First-principles data

compound	symmetry	method	result
Tl2SnF6	P-3m1, trigonal	r²SCAN+rVV10	unit cell volume (9 atoms) 146.4 Å³; volume per atom 16.27 Å³
NiCd	P4/mmm, tetragonal	r2SCAN	unit cell volume 29.30 Å³; number of formula units Z 1